First-principles data

Within r²SCAN+rVV10, trigonal Br6GeScTl in P312, No. 149 is found to have an E_hull of 35 meV per atom, a crystal binding energy relative to isolated atoms of 3.42 eV per atom, a density ρ of 4.47 g/cm³ and a DFT+SOC formation energy of -1.228 eV per atom.
Within LDA, an ultrathin sheet of zinc chloride (both in-plane lattice constants changed by -0.75%) is found to have an ionization potential of 7.77 eV.
orthorhombic K2Li14O14Zr3 in Immm, No. 71 was studied in r2SCAN, where its isochoric specific heat capacity (298 K) equals 0.898 kJ/(kg K).
Interstitial Mg in Mg2SeS in R-3m (in the growth that favours it most) was studied in r²SCAN with HSE06 band edges (remark: further charges may be stable), where its E_form (E_F at midgap) equals 1.78 eV.
rhombohedral CrGaMn2O6 in R3, No. 146 was studied in r2SCAN, where its E_onset (α = 10 μm⁻¹) equals 0.633 eV, its R at 589 nm equals 16.97 %, its index of refraction at 589 nm equals 2.401, its extinction coefficient κ (λ = 589 nm) equals 0.010, its index of refraction at 193 nm equals 1.968 and its extinction coefficient κ (λ = 193 nm) equals 1.325.
Within PBEsol, orthorhombic indium oxide in Cmc2_1, No. 36 (biaxially strained by +1.5% in the (001) plane) is found to have an E(ε) − E(0) of 2.716 meV per atom and a mean biaxial stress (tension positive) of 1.491 GPa.
Within r2SCAN, cubic sodium chlorate is found to have a highest LO frequency of the IR-active modes of 1036 1/cm.
Within r²SCAN with HSE06 band edges, Cl on O's site in Ba3Hf2O7 in I4/mmm (site 4e at 0 0 0.31, in the growth that favours it most) is found to have an E_form (E_F at midgap) of 0.22 eV.